When XA-type Fe2CoSi is calculated with BEEF-vdW, the total moment μ_tot is 4.98 μB per formula unit.
We ran PBEsol on monoclinic Sc3Co2 in C2/m and found that its total spin moment is 0.00 μB per formula unit.
We ran r2SCAN on orthorhombic Rb2KMn2O4 in Cmcm (remark: another spin order may be lower) and found that its magnetic moment per formula unit is 7.00 μB.
We ran r2SCAN on ScHf4C5 in R-3m and found that its total magnetic moment is 0.00 μB/formula unit.
We ran HSE06 on hexagonal GdCo3Pt2 in P6/mmm (remark: another spin order may be lower) and found that its total moment μ_tot is 13.78 μB per formula unit.
When VReCl6 in P-31m is calculated with HSE06, the net moment per formula unit is 0.00 μB.
When tetragonal GdCr4Ga2 in P42/mnm is calculated with PBE+U (remark: another spin order may be lower), the net magnetic moment is 7.59 μB/formula unit.
When GdCuSn in P63mc is calculated with PBE (remark: other calculations of this phase find no net moment), the magnetic moment is 7.05 μB/formula unit.
When rhombohedral Cu2Br3 in R-3c is calculated with PBE (remark: another spin order may be lower), the magnetic moment is 1.00 μB/formula unit.
We ran PBEsol on monoclinic FePt2Mn in C2/m (remark: another spin order may be lower) and found that its net magnetic moment is 6.91 μB per formula unit.
When monoclinic Sr3CaNi2O6 in Cm is calculated with PBE+U, the net moment is 0.00 μB/formula unit.
We ran r2SCAN on cubic Rh4PbBi in F-43m and found that its magnetic moment is 0.00 μB per formula unit.
We ran r2SCAN+U+rVV10 on tetragonal Cs2CoI5 in I4mm and found that its total moment μ_tot is 2.0 μB per formula unit.
We ran r2SCAN on ThPt63 in Fm-3m (remark: the magnetic order is undecided) and found that its magnetic moment is 13.59 μB/formula unit.
We ran r2SCAN on orthorhombic V2Pd8As in Immm and found that its magnetic moment per formula unit is 0.00 μB.
We ran r2SCAN+rVV10 on orthorhombic SnF4 in Fdd2 and found that its magnetic moment per formula unit is 0.00 μB.
We ran r2SCAN on monoclinic AmAt2·2H2O in C2/c and found that its total moment μ_tot is 7.00 μB per formula unit.
We ran r2SCAN on Rb3ThF7 in Cm and found that its magnetic moment is 0.00 μB/formula unit.
When tetragonal BaCrS2 in P4/nmm is calculated with PBE, the total magnetic moment is 0.00 μB per formula unit.
When rhombohedral Ru3RhGe4 in R3 is calculated with r2SCAN, the total moment μ_tot is 0.98 μB per formula unit.
When tetragonal NbInSn in P4/nmm is calculated with r2SCAN, the total magnetic moment is 0.00 μB/formula unit.
We ran r2SCAN+rVV10 on RbGa12As11 in Pm-3n and found that its total magnetic moment is 0.00 μB per formula unit.
When BeMnO2 in I-42d is calculated with HSE06 (remark: not the ground state), the magnetic moment is 5.0 μB per formula unit.
We ran PBEsol on orthorhombic CoAg3 in Cmmm (remark: another spin order may be lower) and found that its total spin moment is 1.66 μB/formula unit.
When monoclinic NO2 in P21 is calculated with rev-vdW-DF2, the net moment per formula unit is 0.00 μB.
When hexagonal Zr3IrGa5 in P-62m is calculated with r2SCAN, the magnetic moment per formula unit is 0.00 μB.
We ran r2SCAN+U on Sr3Fe2TcO9 in C2/m and found that its magnetic moment is 4.00 μB/formula unit.
We ran r2SCAN on rhombohedral Na5LiAl2F12 in R3 and found that its total magnetic moment is 0.00 μB per formula unit.
When orthorhombic CoAuAg2 in Pmm2 is calculated with PBE (remark: another spin order may be lower), the magnetic moment is 1.83 μB/formula unit.
When orthorhombic MoRu3P2 in Pmc21 is calculated with r2SCAN, the net magnetic moment per f.u. is 0.00 μB.
We ran r2SCAN+rVV10 on monoclinic Hg2Cd2ZnTe5 in Cm and found that its total spin moment per formula unit is 0.00 μB.
When trigonal ZrNi2P2 in P-3m1 is calculated with r2SCAN, the total magnetic moment is 0.00 μB/formula unit.